Calculated properties

* MgTaRuIr in F-43m: r²SCAN volume 15.1 Å³ per atom